Calculated properties

r2SCAN meta-GGA run on CuAlSe2 [R3m] finished: modulus of the aluminum nuclear quadrupole coupling e²Qq/h = 8.91 MHz, highest pure quadrupole resonance frequency of aluminum = 2.67 MHz
r2SCAN meta-GGA run on La2IrAl8 [P4/mmm, #123] finished: interband part of Im ε(ω) at a photon energy of 3 eV = 14, interband part of Im ε(ω) at a photon energy of 5 eV = 8.0
HSE06 hybrid DFT run on Li4ScUO6 [C2, #5] finished: calculated smallest direct band-gap energy E_g,dir = 3.94 eV
Stillinger-Weber (force field) run on HgZn4S2Se3 [R3m, #160], -1.6% (10-10) biaxial strain finished: strain energy E_s = 4.299 meV/atom, average in-plane stress (σ_xx + σ_yy)/2 (tensile > 0) = -1.900 GPa